Calculated properties

Q: What does r2SCAN+rVV10 give for CsFe4HC13O13 (Cc)?
A: The cell volume V (Z = 4) is 1924 Å³ and the volume per atom is 15.03 Å³.

Q: What does DFT (PBE) give for Ru2GeSi (P4/mmm)?
A: The cell volume V is 53.36 Å³ and the number of formula units Z is 1.